Computed values

NaLiMnCO₇P (space group P2₁) by r2SCAN+U => magnetisation 0.33 T
VN(100)/Ge₂Sb₂Te₅(0001) interface by r2SCAN+rVV10 with HSE06 band edges (remark: this method failed a lab check: a barrier's change between two metals on one substrate) => electron barrier -0.171 eV, hole barrier 0.504 eV
Ga₄AgPt₃Y₂ (space group P4̄m2) by DFT (r2SCAN) => bulk modulus 128 GPa
PtSb15Si16Te48 (space group P1) by r2SCAN+rVV10 => magnetic moment 0.0 μB/atom
RhErSr₃O₆ (space group R3̄c) by DFT (r2SCAN) => strongest infrared line 401 cm-1, strongest infrared line's intensity 1314 km/mol, total infrared intensity 6384 km/mol, highest polar longitudinal frequency 604 cm-1
RhAsSe (space group P2₁3), holes in the valence band by r2SCAN + SOC (remark: The undoped crystal's own electrons and holes change the coefficient by 10 μV/K or more up to 10¹⁸ per cm³ at 900 K, and the second set's often at heavier doping and lower temperature too. Those values hang on the gap, and on giving electrons and holes the same relaxation time. r2SCAN usually makes a gap too narrow. HSE06 gives these bands a gap of 1.47 eV) => Seebeck coefficient at 600 K (doping 1e+18 per cm³) 682 μV/K, Seebeck coefficient at 600 K (doping 1e+19 per cm³) 484 μV/K, Seebeck coefficient at 600 K (doping 1e+20 per cm³) 289 μV/K, Seebeck coefficient at 600 K (doping 1e+21 per cm³) 117 μV/K
Rb₃TeF (space group Pm3̄m) by hybrid DFT (HSE06) => calculated band gap 3.1 eV
A15 AuTa₃ (space group Pm3̄n) by DFT (r2SCAN) => electrons per atom (filled shells, Ta 5d) 4.1, band centre from the Fermi level (filled shells, Ta 5d) -2.35 eV, electrons per atom (filled shells, Au 5d) 9.4, band centre from the Fermi level (filled shells, Au 5d) -6.03 eV
Ga₂Ti₆N (space group I4/mmm) by MACE-MPA-0 (machine-learned potential) (remark: doubtful) => shear modulus (Hill average) 52.10 GPa, Young's modulus (Hill average) 138.7 GPa, elastic constant C11 163.3 GPa, elastic constant C12 123.7 GPa, elastic constant C44 97.16 GPa, Poisson's ratio (Hill average) 0.331
beta-Ga2O3 (space group C2/m), interstitial Co by hybrid DFT (HSE06) (remark: further charges may be stable) => zero phonon line (hole capture at charge +1) 2.94 eV, relaxation energy (hole capture at charge +1) 1.18 eV, emission peak if radiative (hole capture at charge +1) 1.77 eV, emission width at 300 K (hole capture at charge +1) 0.71 eV
MnSr₃As₃ (space group Pnma), at 300 kelvin by r2SCAN+rVV10 => cubic forces at classical thermal displacements percent of harmonic 20, four phonon percent of heat carrying phonons scattering 7, tunnelling percent of conductivity 11
IrRb₂O₂F₄ (space group C2/m) by hybrid DFT (HSE06) => sizes of the largest moments within atomic spheres (Ir) 0.31 μB, sizes of the largest moments within atomic spheres (O) 0.22 μB